[PBEsol] PtNi3Si4 [Pm]: unit cell volume = 100.9 Å³, number of formula units Z = 1
[r2SCAN+rVV10] Ir2NiSi2 [P-3m1]: volume of the unit cell = 66.47 Å³, number of formula units Z = 1
[optB86b-vdW] PdSi2Se5 [Pm]: volume of the unit cell = 197.4 Å³, number of atoms in the cell = 8, volume per atom = 24.67 Å³
[SevenNet-l3i5 (machine-learned potential)] BaCuLaS3 [Cmcm]: unit cell volume = 611.9 Å³, number of formula units Z = 4
[r2SCANh] BaO6Pb2Te [Cm]: volume of the conventional unit cell (20 atoms) = 320.4 Å³
[PBE+U] Gd2OS2 [P21/c]: unit cell volume = 406.4 Å³, number of atoms in the cell = 20
[CHGNet 0.3.0 (machine-learned potential)] B2 MgPd: conventional cell volume (2 atoms) = 32.35 Å³, volume per atom = 16.18 Å³
[r2SCAN] Ca5P4V [P21/m]: unit-cell volume (Z = 4) = 918.4 Å³
[PET-OMat-S (machine-learned potential)] Al3Co4Ge [Pmmm]: unit-cell volume (8 atoms) = 93.90 Å³
[r2SCAN] Bi2Pd6Sn [I4mm]: volume of the conventional unit cell = 347.8 Å³, number of atoms in the cell = 18
[SevenNet-0 (machine-learned potential)] ordered Mg0.75Zn0.25O [Pm-3m]: volume of the unit cell (8 atoms) = 78.30 Å³
[PBE] RuS2 [Pnnm]: cell volume (6 atoms) = 94.48 Å³